{"formula": "Ag-Al compound Ag2Al5", "sg": "R-3m", "xc": "r2SCAN meta-GGA", "unit cell volume (hexagonal axes) [Å³]": 342.5, "number of formula units Z": 3, "volume per atom [Å³]": 16.31}
{"formula": "Mo-Pd compound MoPd3", "sg": "I4/mmm", "xc": "r2SCAN meta-GGA", "unit cell volume (Z = 2) [Å³]": 118.3, "volume per atom [Å³]": 14.79}
{"formula": "MoTi3Nb2N6 (molybdenum titanium niobium nitride)", "sg": "P4/mmm", "xc": "PET-OMat-S (machine-learned potential)", "cell volume V (12 atoms) [Å³]": 122.9}
{"formula": "Ba2CaScTi2O9", "sg": "P-3m1", "xc": "mBEEF", "unit cell volume (Z = 1) [Å³]": 195.8, "volume per atom [Å³]": 13.05}
{"formula": "TaF5 (tantalum fluoride)", "sg": "C2/m", "xc": "HSE06 hybrid DFT", "unit cell volume [Å³]": 890.4, "number of atoms in the cell": 48}
{"formula": "Re-Ru-Os compound ReRuOs2", "sg": "P-6m2", "xc": "r2SCAN meta-GGA", "unit cell volume (Z = 1) [Å³]": 56.36, "volume per atom [Å³]": 14.09}
{"formula": "LuAlO3 (lutetium aluminum oxide)", "sg": "Imma", "xc": "DFT (PBEsol)", "cell volume V [Å³]": 198.6, "number of atoms in the cell": 20}
{"formula": "defect chalcopyrite Ga2CdSe4", "xc": "DFT (PBEsol)", "volume of the conventional unit cell [Å³]": 353.7, "number of formula units Z": 2}
{"formula": "CsRb2Cr3Se6", "sg": "Cm", "xc": "HSE06 hybrid DFT", "unit-cell volume [Å³]": 610.0, "number of atoms in the cell": 24}
{"formula": "Cr3GaB4 (chromium gallium boride)", "sg": "Pmmm", "xc": "DFT (PBEsol)", "unit cell volume [Å³]": 68.34, "number of atoms in the cell": 8, "volume per atom [Å³]": 8.543}
{"formula": "epsilon-Ti2N", "sg": "P42/mnm", "xc": "PET-OMat-S (machine-learned potential)", "cell volume V (Z = 2) [Å³]": 74.65}
{"formula": "Sr4Te3 (strontium telluride)", "sg": "R-3m", "xc": "MS1", "unit-cell volume (hexagonal axes, Z = 3) [Å³]": 885.1, "volume per atom [Å³]": 42.15}
{"formula": "Sn2ZrHfO6 (tin zirconium hafnium oxide)", "sg": "P4/mmm", "xc": "MACE-MPA-0 (machine-learned potential)", "unit cell volume (10 atoms) [Å³]": 144.6}
{"formula": "Y3Ag4Al2", "sg": "C2/m", "xc": "r2SCAN meta-GGA", "unit-cell volume (Z = 2) [Å³]": 391.9}
{"formula": "AgSc5Se4S4", "sg": "Imm2", "xc": "PET-OMat-S (machine-learned potential)", "conventional cell volume [Å³]": 667.5, "number of formula units Z": 2, "volume per atom [Å³]": 23.84}
{"formula": "Pb2Sn2MgS5 (lead tin magnesium sulfide)", "sg": "R3m", "xc": "PET-OMAD-S (machine-learned potential)", "cell volume (hexagonal axes) [Å³]": 695.3, "number of formula units Z": 3}
{"formula": "CsAcNb2O7 (cesium actinium niobium oxide)", "sg": "P4/mmm", "xc": "HSE06 hybrid DFT", "unit cell volume (11 atoms) [Å³]": 175.9, "volume per atom [Å³]": 15.99}
{"formula": "Mo-Ni-Zn compound MoNi3Zn2", "sg": "P4/mmm", "xc": "DFT (PBEsol)", "unit cell volume (6 atoms) [Å³]": 71.36}
{"formula": "Sb6S3Se2Te4", "sg": "Cm", "xc": "r2SCAN+D3(BJ)", "volume of the conventional unit cell (Z = 2) [Å³]": 870.8}
{"formula": "alpha-VNaO3", "xc": "PBE0", "unit cell volume [Å³]": 570.4, "number of atoms in the cell": 40, "volume per atom [Å³]": 14.26}
{"formula": "Ca2CdCuS4 (calcium cadmium copper sulfide)", "sg": "P4/mmm", "xc": "DFT (PBE)", "cell volume V [Å³]": 167.8, "number of formula units Z": 1}
{"formula": "SnF2 (tin fluoride)", "sg": "P4/nmm", "xc": "r2SCAN meta-GGA", "volume of the conventional unit cell [Å³]": 89.09, "number of formula units Z": 2, "volume per atom [Å³]": 14.85}
{"formula": "In4P2AsSb", "sg": "P3m1", "xc": "DFT (PBEsol)", "unit-cell volume [Å³]": 226.0, "number of formula units Z": 1}
{"formula": "LiWSbO6", "sg": "Pbcn", "xc": "r2SCAN meta-GGA", "volume of the unit cell [Å³]": 409.0, "number of formula units Z": 4}
{"formula": "NiS (nickel sulfide)", "sg": "Fm-3m", "xc": "PBE+D2", "volume of the conventional unit cell [Å³]": 103.1, "number of atoms in the cell": 8, "volume per atom [Å³]": 12.89}
{"formula": "GaSb2 (gallium antimonide)", "sg": "Pa-3", "xc": "DFT-LDA", "conventional cell volume [Å³]": 299.4, "number of atoms in the cell": 12}
{"formula": "K-Mg-Nd-Hg compound KMgNdHg", "sg": "F-43m", "xc": "MS2", "unit-cell volume (Z = 4) [Å³]": 511.6}
{"formula": "InGa5As6 (indium gallium arsenide)", "sg": "P31m", "xc": "SCAN+rVV10", "unit-cell volume [Å³]": 280.2, "number of formula units Z": 1}
{"formula": "NaLaBi2O6", "sg": "R3", "xc": "DFT (PBEsol)", "unit-cell volume (hexagonal axes) [Å³]": 461.5, "number of atoms in the cell": 30}
{"formula": "ZnHf4O2S", "sg": "P-6m2", "xc": "DFT (PBEsol)", "volume of the unit cell (8 atoms) [Å³]": 116.0}
{"formula": "V2AuS4", "sg": "Imm2", "xc": "DFT (PBEsol)", "volume of the conventional unit cell (14 atoms) [Å³]": 255.0}
{"formula": "Co2Cr9S16 (cobalt chromium sulfide)", "sg": "R3m", "xc": "r2SCAN meta-GGA", "volume of the conventional unit cell (hexagonal axes, Z = 3) [Å³]": 1455, "volume per atom [Å³]": 17.96}